MgRh2Bi intermetallic (space group Fm-3m, no. 225); r²SCAN; Curie transition temperature 240 K; T_MF 329 K; Curie-Weiss temperature θ_CW 329 K; magnon bandwidth W 712 meV
V6MnAl intermetallic (space group Pm-3, no. 200); r²SCAN; Curie transition temperature 459 K; T_MF 615 K; magnon bandwidth W 344 meV
rubidium potassium magnesium fluoride (Rb2KMgF6) (space group I4/m, no. 87); r²SCAN; Curie transition temperature 34 K; T_MF 110 K; Curie-Weiss temperature θ_CW 107 K; magnon bandwidth W 543 meV
ScAlCr2S6 (space group R3); r²SCAN; Curie transition temperature 69 K; T_MF 107 K; Curie-Weiss temperature θ_CW 107 K; magnon bandwidth W 41 meV; spin-wave stiffness 46 meV Å²; A_ex 0.61 pJ/m
TiCrRuAl intermetallic (space group F-43m, no. 216); r²SCAN; Curie transition temperature 745 K; T_MF 967 K; Curie-Weiss temperature θ_CW 967 K; magnon bandwidth W 280 meV; spin-wave stiffness 485 meV Å²; A_ex 10 pJ/m
LiPb2MnO6 (space group R3); r²SCAN; Curie transition temperature 237 K; T_MF 323 K; Curie-Weiss temperature θ_CW 323 K; magnon bandwidth W 109 meV
zirconium vanadium oxide (Zr9VO20) (space group P1, no. 1); r²SCAN+U; Curie transition temperature 0.31 K; T_MF 0.57 K; Curie-Weiss temperature θ_CW 0.57 K; magnon bandwidth W 0.50 meV; spin-wave stiffness 1.0 meV Å²; A_ex 0.00 pJ/m
silver manganese gold chloride (Ag2MnAuCl8) (space group P-1, no. 2); r²SCAN+U; Curie transition temperature 12 K; T_MF 17 K; Curie-Weiss temperature θ_CW 17 K; magnon bandwidth W 3.6 meV; spin-wave stiffness 14 meV Å²; A_ex 0.08 pJ/m
thallium zinc vanadium fluoride (Tl3Zn2VF9) (space group P-3m1, no. 164); r²SCAN+U; Curie transition temperature 0.51 K; T_MF 0.71 K; Curie-Weiss temperature θ_CW 0.71 K; magnon bandwidth W 0.18 meV; spin-wave stiffness 0.72 meV Å²; A_ex 0.00 pJ/m
scandium cobalt silicide (Sc2Co3Si) (space group R-3m, no. 166); r²SCAN; Curie transition temperature 449 K; T_MF 595 K; Curie-Weiss temperature θ_CW 595 K; magnon bandwidth W 558 meV
YGa intermetallic (space group Cmcm, no. 63); r²SCAN; Curie transition temperature 76 K; T_MF 85 K; Curie-Weiss temperature θ_CW 85 K; magnon bandwidth W 224 meV
MnP-type CoP; r²SCAN; Curie transition temperature 80 K; T_MF 98 K; Curie-Weiss temperature θ_CW 98 K; magnon bandwidth W 264 meV